First-principles data

[r2SCAN+SOC] Zn3Pt [I4/mmm]: volume of the conventional unit cell (Z = 2) = 111.2 Å³, volume per atom = 13.90 Å³
[r2SCAN] Mg4CuIr [P4/mmm]: unit cell volume (Z = 1) = 120.4 Å³
[r2SCAN] Zn9Pd2Sr [I41/amd]: volume of the unit cell = 779.0 Å³, number of formula units Z = 4
[r2SCAN+rVV10] Nb2HfO7 [P-1]: cell volume (40 atoms) = 402.4 Å³
[PBEsol] MgHg2ZnSe4 [Aem2]: volume of the conventional unit cell = 846.8 Å³, number of formula units Z = 4
[r2SCAN] Ti2Nb4C3Sb3 [C2/c]: unit cell volume = 751.7 Å³, number of formula units Z = 4, volume per atom = 15.66 Å³
[r2SCAN+U] ScFeLi2Si4O12 [C2]: unit-cell volume (Z = 2) = 430.4 Å³
[r2SCAN] AlSc3N4 [P-43m]: volume of the unit cell (8 atoms) = 107.0 Å³